Computed values

Calculations on Mn3Co3AsSbP (P-6) with DFT (PBE) yield a volume of the conventional unit cell of 118.7 Å³ and a number of atoms in the cell of 9. With DFT (PBEsol), we obtain for Mg5ZnO6 (P-3m1) a volume of the conventional unit cell of 113.9 Å³ and a number of atoms in the cell of 12.